Q: What does HSE06 hybrid DFT give for the magnesium-vacancy pair (MgGa–VP) in GaP?
A: The (2−/3−) thermodynamic transition level above the valence band edge is 2.22 eV and the (2−/3−) thermodynamic transition level below the conduction band edge is 0.02 eV.

Q: What does r2SCAN meta-GGA give for Ba2YAg5S6 [C2/m] (+0.5% biaxial strain in the (010) plane)?
A: The frequency of the lowest Γ-point optical mode (negative values denote imaginary frequencies) is 31.91 1/cm.

Task: estimate the r2SCAN+U shifted to the HSE06 gap result for monoclinic NiCu₂Cs₂F₆ [C2/m].
Answer: static refractive index n(0) 1.66, high-frequency dielectric constant ε∞ 2.75, n(589 nm) 1.69, birefringence in the long-wavelength limit 0.117, optical birefringence at 589 nm 0.145 and Abbe value 23

Task: estimate the r2SCAN with HSE06 band edges result for a tin vacancy (VSn) in rutile SnO₂.
Answer: number of unpaired electrons in the +3 charge state 1, number of unpaired electrons in the +1 charge state 1, number of unpaired electrons in the 0 charge state 0.00, number of unpaired electrons in the -3 charge state 1 and number of unpaired electrons in the -4 charge state 0.00

Task: estimate the MACE-MPA-0 (machine-learned potential) result for tetragonal NiPt₂Y₃(110) [P4/mmm] (t_film = 12.1 Å).
Answer: specific surface energy 0.9 J/m²

Q: What does r2SCAN+rVV10 give for orthorhombic SnPbBrCl₃ [Cmcm]?
A: The E_exf per unit area is 7.0 meV/Å^2, the energy per atom required to isolate a layer from the bulk is 29 meV atom⁻¹ and the monolayer E_vac − E_VBM is 6.73 eV.

Task: estimate the r2SCAN meta-GGA result for trigonal PtSnHfS₆ [P312] (remark: doubtful).
Answer: hole effective mass mh* harmonically averaged over directions 1.117 m₀

Q: What does DFT (PBEsol) give for the (101) surface of V5Cr4Ni [P4/mmm] (11.3 Å film)?
A: The specific surface energy is 3.3 J/m².

Task: estimate the HSE06 hybrid DFT result for Cs3Y2I9 [P63/mmc].
Answer: high-frequency dielectric constant ε∞ 3.51, optical refractive index 1.87, birefringence 0.006, sub-bandgap reflectance 0.093 and αel 69.4 Å³ per formula unit

Task: estimate the r2SCAN meta-GGA result for rhombohedral CrLi₃O₃H₃ [R3] (at the lattice parameters of Li₃MoO₃H₃).
Answer: calculated direct gap Eg,dir 2.060 eV

Task: estimate the PET-OMat-S (machine-learned potential) result for orthorhombic MnNi₃Fe₄ [Pmmm].
Answer: Voigt–Reuss–Hill shear modulus 84.62 GPa, Young's modulus (Voigt–Reuss–Hill average) 202.6 GPa, polycrystalline Poisson's ratio ν (Hill average) 0.197, vL (polycrystal) 5.147 km/s, polycrystalline transverse sound velocity 3.161 km/s and θD from the mean sound velocity 465.1 K

Task: estimate the r2SCAN with HSE06 band edges result for AuSn on BAs(110) (remark: this method failed its lab check).
Answer: Ec − EF at the interface 1.44 eV and EF − Ev at the interface 0.32 eV

Task: estimate the r2SCAN+U result for Cs2UI6 [Fm-3m].
Answer: occupied I 5p band centre relative to the VBM -1.22 eV

Task: estimate the r2SCAN meta-GGA result for CuBeGaSe3 [Cc].
Answer: bulk modulus B0 72 GPa

Task: estimate the r2SCAN meta-GGA result for PtPdLiGa [P4mm] (remark: doubtful: the cell is unstable against strain in DFT).
Answer: elastic tensor component C11 121.0 GPa, elastic tensor component C12 164.1 GPa, elastic tensor component C13 101.7 GPa, elastic tensor component C33 210.3 GPa and elastic tensor component C44 63.78 GPa

Task: estimate the r2SCAN meta-GGA result for AuInGa2 [R3m].
Answer: mean Bader basin volume V_Bader of Au 24.6 Å^3, mean Bader basin volume V_Bader of In 24.1 Å^3 and mean Bader basin volume V_Bader of Ga 18.0 Å^3